DFT results

Compound, Space group, Method, Result
ThCr2Si2-type As2BaRh2, -, DFT (r2SCAN), centroid of the Ba-projected phonon DOS 76 cm⁻¹; centroid of the Rh-projected phonon DOS 159 cm⁻¹; centroid of the As-projected phonon DOS 172 cm⁻¹
CdOSSr, P63mc, DFT (r2SCAN), centroid of the Sr-projected phonon DOS 128 cm⁻¹; centroid of the Cd-projected phonon DOS 108 cm⁻¹; centroid of the O-projected phonon DOS 353 cm⁻¹; centroid of the S-projected phonon DOS 224 cm⁻¹
CuLaMnSe3, P21/m, DFT (r2SCAN), centroid of the La-projected phonon DOS 104 cm⁻¹; centroid of the Cu-projected phonon DOS 119 cm⁻¹; centroid of the Mn-projected phonon DOS 118 cm⁻¹; centroid of the Se-projected phonon DOS 133 cm⁻¹
GeO6SbSc, P42nm, DFT (r2SCAN), centroid of the Sc-projected phonon DOS 298 cm⁻¹; centroid of the Ge-projected phonon DOS 267 cm⁻¹; centroid of the Sb-projected phonon DOS 240 cm⁻¹; centroid of the O-projected phonon DOS 480 cm⁻¹
Ga2O14P4Sr, P-1, DFT (r2SCAN), centroid of the Sr-projected phonon DOS 112 cm⁻¹; centroid of the Ga-projected phonon DOS 235 cm⁻¹; centroid of the P-projected phonon DOS 653 cm⁻¹; centroid of the O-projected phonon DOS 536 cm⁻¹
Ba3ErRu2O9, P63/mmc, DFT (r2SCAN), centroid of the Ba-projected phonon DOS 92 cm⁻¹; centroid of the Er-projected phonon DOS 151 cm⁻¹; centroid of the Ru-projected phonon DOS 268 cm⁻¹; centroid of the O-projected phonon DOS 385 cm⁻¹
Ca3MnO6Zn, R-3c, r2SCAN+U, centroid of the Ca-projected phonon DOS 225 cm⁻¹; centroid of the Zn-projected phonon DOS 166 cm⁻¹; centroid of the Mn-projected phonon DOS 353 cm⁻¹; centroid of the O-projected phonon DOS 401 cm⁻¹
Ba3Cl3F6In, P63/m, DFT (r2SCAN), centroid of the Ba-projected phonon DOS 97 cm⁻¹; centroid of the In-projected phonon DOS 176 cm⁻¹; centroid of the Cl-projected phonon DOS 143 cm⁻¹; centroid of the F-projected phonon DOS 262 cm⁻¹
AuCu3-type Pd3Y, -, DFT (r2SCAN), centroid of the Y-projected phonon DOS 147 cm⁻¹; centroid of the Pd-projected phonon DOS 120 cm⁻¹
CoCrSe2, Pmm2, r2SCAN+rVV10, centroid of the Co-projected phonon DOS 176 cm⁻¹; centroid of the Cr-projected phonon DOS 227 cm⁻¹; centroid of the Se-projected phonon DOS 150 cm⁻¹
YCo3Ga2, P6/mmm, DFT (r2SCAN), centroid of the Y-projected phonon DOS 130 cm⁻¹; centroid of the Co-projected phonon DOS 182 cm⁻¹; centroid of the Ga-projected phonon DOS 167 cm⁻¹
FeO5ScSr2, Cmc21, r2SCAN+U, centroid of the Sr-projected phonon DOS 150 cm⁻¹; centroid of the Fe-projected phonon DOS 268 cm⁻¹; centroid of the Sc-projected phonon DOS 266 cm⁻¹; centroid of the O-projected phonon DOS 387 cm⁻¹
Ba3InIrO9Ru, P63mc, DFT (r2SCAN), centroid of the Ba-projected phonon DOS 95 cm⁻¹; centroid of the In-projected phonon DOS 187 cm⁻¹; centroid of the Ru-projected phonon DOS 262 cm⁻¹; centroid of the Ir-projected phonon DOS 189 cm⁻¹; centroid of the O-projected phonon DOS 373 cm⁻¹
O5TaV, P21/c, DFT (r2SCAN), centroid of the Ta-projected phonon DOS 171 cm⁻¹; centroid of the V-projected phonon DOS 442 cm⁻¹; centroid of the O-projected phonon DOS 419 cm⁻¹
BaP15, P-1, r2SCAN+rVV10, centroid of the Ba-projected phonon DOS 79 cm⁻¹; centroid of the P-projected phonon DOS 277 cm⁻¹
xilingolite (Bi2Pb3S6), -, r2SCAN+rVV10, centroid of the Pb-projected phonon DOS 60 cm⁻¹; centroid of the Bi-projected phonon DOS 76 cm⁻¹; centroid of the S-projected phonon DOS 185 cm⁻¹
NaCl-type MnN, -, DFT (r2SCAN), centroid of the Mn-projected phonon DOS 228 cm⁻¹; centroid of the N-projected phonon DOS 415 cm⁻¹
Ba3KNbO6, R-3c, DFT (r2SCAN), centroid of the K-projected phonon DOS 174 cm⁻¹; centroid of the Ba-projected phonon DOS 100 cm⁻¹; centroid of the Nb-projected phonon DOS 241 cm⁻¹; centroid of the O-projected phonon DOS 347 cm⁻¹
O4TiZn2, P4322, DFT (r2SCAN), centroid of the Zn-projected phonon DOS 174 cm⁻¹; centroid of the Ti-projected phonon DOS 291 cm⁻¹; centroid of the O-projected phonon DOS 436 cm⁻¹
GeO4Si, P3121, DFT (r2SCAN), centroid of the Ge-projected phonon DOS 307 cm⁻¹; centroid of the Si-projected phonon DOS 595 cm⁻¹; centroid of the O-projected phonon DOS 521 cm⁻¹
orthorhombic MnNdO3, -, r2SCAN+U, centroid of the Nd-projected phonon DOS 138 cm⁻¹; centroid of the Mn-projected phonon DOS 285 cm⁻¹; centroid of the O-projected phonon DOS 397 cm⁻¹
K2UF6, P-62m, r2SCAN+U, centroid of the K-projected phonon DOS 139 cm⁻¹; centroid of the U-projected phonon DOS 131 cm⁻¹; centroid of the F-projected phonon DOS 265 cm⁻¹
Sb10Se3, R-3m, r2SCAN+rVV10, DOS-weighted average phonon frequency ω_av 102 cm⁻¹; Debye temperature from the mean phonon frequency 196 K; largest phonon band gap 0 cm⁻¹; ZPVE 19.0 meV per atom; gravimetric heat capacity at constant volume (298 K) 0.218 kJ/(kg K)
MgNa2O4Si, Pc, DFT (r2SCAN), centroid of the Na-projected phonon DOS 205 cm⁻¹; centroid of the Mg-projected phonon DOS 373 cm⁻¹; centroid of the Si-projected phonon DOS 584 cm⁻¹; centroid of the O-projected phonon DOS 475 cm⁻¹
CaO6RhRu, P-31c, DFT (r2SCAN), DOS-weighted average phonon frequency ω_av 353 cm⁻¹; Debye temperature from the mean phonon frequency 677 K; largest phonon band gap 63 cm⁻¹; ZPVE 65.6 meV per atom; gravimetric heat capacity at constant volume (298 K) 0.507 kJ/(kg K)
AgI, P63mc, r2SCAN+rVV10, centroid of the Ag-projected phonon DOS 70 cm⁻¹; centroid of the I-projected phonon DOS 82 cm⁻¹
Cr4InMgSe8, F-43m, DFT (r2SCAN), centroid of the Mg-projected phonon DOS 241 cm⁻¹; centroid of the In-projected phonon DOS 119 cm⁻¹; centroid of the Cr-projected phonon DOS 209 cm⁻¹; centroid of the Se-projected phonon DOS 148 cm⁻¹